Computed values

r²SCAN run on WSi amorphous alloy (atomic ratio W:Si = 64:36) (remark: a learned potential made the glass) finished: density = 14.131 g/cm³, mean number of nearest neighbours = 12.24, mean bond distance = 2.786 Å, per-atom formation energy = 0.130 eV/atom
r2SCAN+rVV10 run on a-In22.3Ge11.3Al4.2O62.3 (remark: a learned potential made the glass) finished: density = 5.839 g/cm³, Young's modulus = 99.1 GPa, average number of nearest neighbors per cation = 5.22, mean bond distance = 2.028 Å, per-atom formation energy = -1.92 eV/atom
r2SCAN+D4 run on Hf3As2Se9 (P31m) finished: density = 6.02 g/cm³, signed distance to the hull of all other phases (positive above) = 16 meV atom⁻¹
r2SCAN+rVV10 run on glassy 57.1SiO₂-14.3Li₂O-28.6SrO (mol%) (remark: a learned potential made the glass) finished: density = 3.11 g/cm³
r2SCAN+rVV10 run on As6CsGe4NiTe18 (P-3m1, trigonal) finished: density = 4.89 g/cm³, signed distance to the hull of all other phases (positive above) = 91 meV atom⁻¹, cohesive energy of the solid = 2.89 eV/atom, total density of states (TDOS) at EF = 0.25 per eV per atom
r²SCAN run on MnS3V (P-1, triclinic) finished: density = 3.77 g/cm³, signed distance to the hull of all other phases (positive above) = 34 meV atom⁻¹, cohesive energy of the solid = 4.40 eV/atom, total density of states (TDOS) at EF = 0.25 per eV per atom
r2SCAN+rVV10 run on SbSe4Si (C2/c, monoclinic) finished: density = 4.36 g/cm³, signed distance to the hull of all other phases (positive above) = 11 meV atom⁻¹, cohesive energy of the solid = 3.43 eV/atom
r2SCAN+rVV10 run on ordered BiSb1.5P1.5 (P-1, triclinic) finished: density = 6.37 g/cm³, cohesive energy of the solid = 2.99 eV/atom, total density of states (TDOS) at EF = 0.083 per eV per atom
r2SCAN+rVV10 run on TaNb4Sb2 (I4/mmm) finished: density = 9.59 g/cm³, signed distance to the hull of all other phases (positive above) = 202 meV atom⁻¹, cohesive energy of the solid = 6.00 eV/atom, total density of states (TDOS) at EF = 0.74 per eV per atom
r²SCAN run on Al15CdHf15Ni29 (I-4, tetragonal) finished: density = 9.71 g/cm³, cohesive energy of the solid = 5.36 eV/atom, total density of states (TDOS) at EF = 0.696 per eV per atom
r2SCAN+rVV10 run on IrO7Ta2 (Pnna, orthorhombic) finished: density = 9.62 g/cm³, signed distance to the hull of all other phases (positive above) = 92 meV atom⁻¹, cohesive energy of the solid = 6.82 eV/atom
r2SCAN+rVV10 run on Ba4Bi4Se11 (Pnnm, orthorhombic) finished: density = 6.34 g/cm³, signed distance to the hull of all other phases (positive above) = 28 meV atom⁻¹, cohesive energy of the solid = 3.82 eV/atom
r2SCAN+rVV10 run on ordered CdTe0.75Se0.25 (P-43m, cubic) finished: density = 5.74 g/cm³, signed distance to the hull of all other phases (positive above) = 11 meV atom⁻¹, cohesive energy of the solid = 2.50 eV/atom
r²SCAN run on AgB2Ba2Se6 (C2/m, monoclinic) finished: density = 4.967 g/cm³, mean distance to the closest neighbouring atom = 2.250 Å, lattice parameter a = 12.42 Å, lattice parameter b = 6.649 Å, lattice parameter c = 7.739 Å, angle between the a and c axes of the conventional cell = 113.3 deg
r2SCAN+U run on FMnO4S (C2/c, monoclinic) finished: density = 2.52 g/cm³
r²SCAN run on Zr4ZnGa3 (Pmm2) finished: density = 6.91 g/cm³, signed distance to the hull of all other phases (positive above) = 28 meV atom⁻¹, cohesive energy of the solid = 4.69 eV/atom, total density of states (TDOS) at EF = 0.64 per eV per atom